Compound; Space group; Method; Remark; Result; experiment
Li3V2O2(PO4)2; P-1; r2SCAN+U; -; "distance to the convex hull 24 meV per atom; D_calc 3.38 g/cm3"; -
C4H6K2MoO11; P21; r2SCAN+U+rVV10; -; "distance to the convex hull 340 meV per atom; D_calc 2.42 g/cm3"; -
Li2PaS3; C2/m; r2SCAN meta-GGA; -; "distance to the convex hull 0.0 meV per atom; cohesive energy E_c 4.79 eV per atom; D_calc 4.57 g/cm3; formation energy with SOC -1.725 eV per atom"; -
paracostibite cobalt sulfoantimonide; -; r2SCAN meta-GGA; -; "distance to the convex hull 0.0 meV per atom; cohesive energy E_c 3.78 eV per atom; D_calc 7.01 g/cm3; formation energy with SOC -0.369 eV per atom"; density 6.97 g/cm³ (pararammelsbergite type, 298 K, ordered, X-ray density)
C₂₀H₂₆O₁₆Zn₂; P-1; r2SCAN+rVV10; -; "distance to the convex hull 138 meV per atom; cohesive energy E_c 4.78 eV per atom; D_calc 1.92 g/cm3"; -
Er7FeI12; R-3; r2SCAN+rVV10; 4f levels left out; "distance to the convex hull 0.0 meV per atom; D_calc 6.47 g/cm3; total magnetic moment μ_tot excluding 4f electrons 1 μB per formula unit"; -
C₁₃H₉BrF₅N; Pc; r2SCAN+rVV10; -; "distance to the convex hull 313 meV per atom; cohesive energy E_c 4.94 eV per atom; D_calc 1.80 g/cm3"; -
MnSbS₂Cl; Pnma; r2SCAN+rVV10; -; "distance to the convex hull 0.0 meV per atom; cohesive energy E_c 3.65 eV per atom; D_calc 4.22 g/cm3; formation energy with SOC -0.904 eV per atom"; -
CsGeICl2; Cm; r2SCAN+rVV10; -; "distance to the convex hull 20 meV per atom; cohesive energy E_c 3.14 eV per atom; D_calc 3.78 g/cm3; formation energy with SOC -1.352 eV per atom"; -
HgGe₄Br₈; C2/m; r2SCAN+rVV10; -; "distance to the convex hull 58 meV per atom; cohesive energy E_c 2.69 eV per atom; D_calc 4.64 g/cm3; formation energy with SOC -0.462 eV per atom"; -
As2S5; Fdd2; r2SCAN+rVV10; -; "distance to the convex hull 65 meV per atom; cohesive energy E_c 3.13 eV per atom; D_calc 2.67 g/cm3"; -
NpHAt2; R3m; r2SCAN+rVV10; -; "distance to the convex hull 0.0 meV per atom; D_calc 9.15 g/cm3; formation energy with SOC -0.869 eV per atom"; -
AgCuAl₂S₄; I-42m; r2SCAN meta-GGA; -; "distance to the convex hull 39 meV per atom; cohesive energy E_c 4.12 eV per atom; D_calc 3.73 g/cm3"; -
LuNpO4; P4/mmm; r2SCAN+U; -; "distance to the convex hull 51 meV per atom; D_calc 10.75 g/cm3"; -
CaLaMnFeO₆; Pc; r2SCAN+U; -; "distance to the convex hull 0.0 meV per atom; D_calc 5.66 g/cm3"; -
Ga₂Si₂O₇; P2₁/c; r2SCAN meta-GGA; -; "distance to the convex hull 32 meV per atom; cohesive energy E_c 5.74 eV per atom; D_calc 4.24 g/cm3"; -
Rb3Re2NCl10; I4/mmm; r2SCAN+rVV10; -; "distance to the convex hull 10 meV per atom; cohesive energy E_c 3.76 eV per atom; D_calc 3.81 g/cm3; formation energy with SOC -1.476 eV per atom"; -
Y₂NiB₄O₁₀; P2₁/c; r2SCAN+U; -; "distance to the convex hull 0.0 meV per atom; D_calc 4.77 g/cm3"; -
Cd₃PuO₆; R-3; r2SCAN meta-GGA; -; "distance to the convex hull 23 meV per atom; cohesive energy E_c 4.16 eV per atom; D_calc 7.76 g/cm3; formation energy with SOC -1.858 eV per atom"; -
La₂CdIrO₆; P2₁/c; r2SCAN meta-GGA; -; "distance to the convex hull 26 meV per atom; cohesive energy E_c 5.70 eV per atom; D_calc 8.26 g/cm3; formation energy with SOC -2.405 eV per atom"; -
Tl₂AgPu₃O₁₂; C2/m; r2SCAN meta-GGA; -; "distance to the convex hull 111 meV per atom; cohesive energy E_c 4.74 eV per atom; D_calc 7.95 g/cm3; formation energy with SOC -1.981 eV per atom"; -
As₄O₅Cl₂; P2₁/c; r2SCAN+rVV10; -; "distance to the convex hull 23 meV per atom; cohesive energy E_c 3.83 eV per atom; D_calc 3.73 g/cm3"; -
InGaSeS; P-3m1; r2SCAN+rVV10; -; "distance to the convex hull 41 meV per atom; cohesive energy E_c 3.54 eV per atom; D_calc 4.81 g/cm3"; -
SiSe2; P21/c; r2SCAN+rVV10; -; "distance to the convex hull 0.0 meV per atom; cohesive energy E_c 3.91 eV per atom; D_calc 3.87 g/cm3"; "SiSe2 (Ibam): density 3.65 g/cm³; SiSe2 (phase not stated): cohesive energy 3.61 eV per atom (heats of formation)"
Ba₂VO₂F₅; P-1; r2SCAN meta-GGA; -; "distance to the convex hull 0.0 meV per atom; cohesive energy E_c 5.48 eV per atom; D_calc 4.70 g/cm3"; -
Fr₂AgGaCl₆; Fm-3m; r2SCAN+rVV10; -; "distance to the convex hull 18 meV per atom; D_calc 5.15 g/cm3; formation energy with SOC -1.671 eV per atom"; -
SrLaCuOsO₆; P1; r2SCAN+U; -; "distance to the convex hull 16 meV per atom; D_calc 7.69 g/cm3; formation energy with SOC -2.278 eV per atom"; -
Li3Ni4SbO8; C2/m; r2SCAN+U; -; "distance to the convex hull 38 meV per atom; D_calc 5.60 g/cm3; formation energy with SOC -1.645 eV per atom"; -
BaGd₂Se₄; Pnma; r2SCAN+rVV10; -; "distance to the convex hull 0.0 meV per atom; cohesive energy E_c 5.37 eV per atom; D_calc 6.23 g/cm3"; density 6.21 g/cm³ (CaFe2O4 type, X-ray density)
C₁₃H₁₉ClO₄; P2₁; r2SCAN+rVV10; -; "distance to the convex hull 201 meV per atom; cohesive energy E_c 4.53 eV per atom; D_calc 1.42 g/cm3"; -
Eu6PoO12; R-3; r2SCAN meta-GGA; -; "distance to the convex hull 0.0 meV per atom; cohesive energy E_c 5.33 eV per atom; D_calc 7.78 g/cm3; formation energy with SOC -2.721 eV per atom"; -
Ni2FeNbO6; R3; r2SCAN+U; -; "distance to the convex hull 39 meV per atom; D_calc 5.75 g/cm3"; -